Calculated properties

| formula | symmetry | system | theory | remark | E(+1/0) - E_VBM [eV] |
|---|---|---|---|---|---|
| HfO2 | Pca2_1 | hafnium vacancy defect adjacent to hydrogen at an interstitial site | PBE0 | the host may rearrange around v_Hf–H_i(+1); the host may rearrange around v_Hf–H_i(0) | 1.74 |